alpha-lead monoxide, +3% biaxial strain in (110), no Poisson relaxation; optB88-vdW; lowest optical phonon frequency at Γ (imaginary shown as negative): 76.34 cm-1